Calculated properties

GeO6SrTe [P312], H_i center, in the growth that favours it most by r2SCAN with HSE06 band edges -> formation energy with Fermi level in mid gap 0.22 eV
Au4B [R-3m] by MS-B86bl -> density of states within about 0.2 eV of the Fermi level 0.332 states/eV per atom
AgBaTa [P-4m2] by r2SCAN -> formation energy -0.12 eV/atom
CHfNNb [Pmma] by PET-MAD-S 1.6 (machine-learned potential) -> lowest optical phonon at the zone centre (negative if imaginary) 128.7 cm⁻¹
YLa2Al2 [Cmmm] by PET-MAD-S 1.6 (machine-learned potential) (remark: doubtful: it relaxed to a cell whose proportions differ from the given one's by over 8%) -> formation energy -0.32 eV/atom
Bi2MgSe4 [R-3m] by r2SCAN+rVV10 -> distance to the next valence band 0.77 eV
Ag2Br6V [C2/c] by r2SCAN+U+rVV10 -> magnetisation 0.040 T
YCuS2 [P3m1], on the lattice of YCuSe2 by HSE06 -> mean distance to the nearest neighbour 2.525 Å, mean distance from the S site to its first shell of neighbours 2.527 Å
Al4Cu2Fe (0001) [R-3m], 6.6 Å film by r2SCAN -> density of states within about 0.2 eV of the Fermi level 0.407 states/eV per atom, spin polarisation near the Fermi level 11.00 %, largest spin moment on one atom 1.214 μB
ordered In0.875Al0.125P [F-43m], P_i center by r2SCAN+rVV10 with HSE06 band edges -> emission width at 300 K (hole capture at charge -1) 0.30 eV
KZr(HPO4)(PO4) [P2/c], Cl on O's site, site 4g at 0.25 0.29 0.21 by r2SCAN with HSE06 band edges -> zero phonon line (hole capture at charge -1) 3.90 eV, relaxation energy (hole capture at charge -1) 1.79 eV, mean phonon energy (hole capture at charge -1) 75 meV, classical barrier to nonradiative capture (hole capture at charge -1) 0.62 eV, emission peak if radiative (hole capture at charge -1) 2.11 eV, emission width at 300 K (hole capture at charge -1) 0.91 eV
Co2Fe3O24P6Ti [R3] by r2SCAN+U shifted to the HSE06 gap -> calculated onset above band gap 0.02 eV, onset of direct absorption at 10 per μm 1.58 eV, direct absorption at 589 nm 9.2 per μm, efficiency of an ideal solar cell 0.5 μm thick by direct absorption 31.7 %
ordered Sr0.75Ca0.25O [Cmmm], Tb_Ca center, in the growth that favours it most by r2SCAN with HSE06 band edges -> formation energy with Fermi level at valence band top (charge +1) -4.13 eV, formation energy with Fermi level at valence band top (charge 0) 0.66 eV
Be2Cs2O5Rb4 [C2/m] by r2SCAN -> electron effective mass 0.40 m_e
ordered Mg0.5Zn0.5Se [R3m] by r2SCAN+rVV10 and r2SCAN -> elastic constant (C11) 93.5 GPa, elastic constant (C12) 42.5 GPa, elastic constant (C13) 37.1 GPa, elastic constant (C33) 103 GPa, elastic constant (C44) 17.7 GPa, elastic constant (C14) -8.0 GPa
Br8Hg2Ir [C2/m] by r2SCAN+rVV10 -> volume 29.4 Å³/atom